First-principles data

GGA-PBEsol run on Sc2HfNiCu2Al3 (Cm) finished: cell volume (36 atoms) = 570.7 Å³
PET-OMAD-S (machine-learned potential) run on B2 ScRu (Pm-3m, No. 221) finished: volume of the conventional unit cell = 31.68 Å³, number of atoms in the cell = 2
GGA-PBEsol run on Ga2AsSb (P-4m2, No. 115) finished: conventional cell volume = 205.8 Å³, number of formula units Z = 2, volume per atom = 25.72 Å³
GGA-PBEsol run on Na2TlBiI6 (R3, No. 146) finished: unit cell volume (hexagonal axes) = 1222 Å³, number of formula units Z = 3
r²SCAN run on NbCrPd14 (P4/mmm, No. 123) finished: cell volume V (Z = 1) = 239.7 Å³
PET-OMat-S (machine-learned potential) run on MoAg (Amm2, No. 38) finished: unit cell volume = 271.9 Å³, number of atoms in the cell = 16
HSE06+D3(BJ) run on AsN2F5 (Immm, No. 71) finished: cell volume V = 263.7 Å³, number of formula units Z = 2
r²SCAN run on Rh3BiTe (Pmc21) finished: unit cell volume (10 atoms) = 201.5 Å³
HSE run on NbPd5Zn (P4/mmm, No. 123) finished: cell volume (Z = 1) = 109.5 Å³, volume per atom = 15.64 Å³
r2SCAN+rVV10 run on Na2TaN2 (R-3m) finished: unit cell volume (hexagonal axes) = 225.4 Å³, number of formula units Z = 3, volume per atom = 15.03 Å³
r²SCAN run on CdSnF6 (Fm-3m, No. 225) finished: volume of the conventional unit cell (Z = 4) = 584.2 Å³
r2SCAN+SOC run on BaNiSn3 (I4mm, No. 107) finished: cell volume V = 256.1 Å³, number of atoms in the cell = 10, volume per atom = 25.61 Å³
PW91 run on GeHf5N8 (F-43m) finished: cell volume = 719.2 Å³, number of formula units Z = 4, volume per atom = 12.84 Å³
rVV10 run on Hg3Ga3TeSe2I3 (P31m) finished: conventional cell volume (12 atoms) = 386.5 Å³, volume per atom = 32.21 Å³
r2SCAN+rVV10 run on CuBe (Pm-3m, No. 221) finished: cell volume V (Z = 1) = 18.96 Å³
vdW-DF-cx run on α-Ca finished: unit cell volume = 163.0 Å³, number of atoms in the cell = 4
GGA-PBE run on beta-FeB (Pnma) finished: unit cell volume (Z = 4) = 63.64 Å³
r²SCAN run on Sr3Ni2O6 (I4/mmm, No. 139) finished: unit-cell volume = 287.1 Å³, number of atoms in the cell = 22
PET-OMAD-S (machine-learned potential) run on NbZrCN (R3m, No. 160) finished: unit-cell volume (hexagonal axes, 12 atoms) = 137.6 Å³
r²SCAN run on Ba3Y2O5F2 (I4/mmm, No. 139) finished: cell volume = 435.1 Å³, number of formula units Z = 2
r2SCAN+rVV10 run on Ge3Te2Cl6 (P-3) finished: volume of the conventional unit cell = 1043 Å³, number of atoms in the cell = 33, volume per atom = 31.61 Å³
PBEsol+U run on TiO2 (P6_3/mmc, No. 194) finished: unit-cell volume (12 atoms) = 298.2 Å³
GGA-PBEsol run on CsRbAg6Te3S (Cm, No. 8) finished: cell volume V (24 atoms) = 813.5 Å³, volume per atom = 33.90 Å³
r2SCAN+SOC run on Mg3S2Se (R3m) finished: cell volume V (hexagonal axes) = 429.3 Å³, number of formula units Z = 3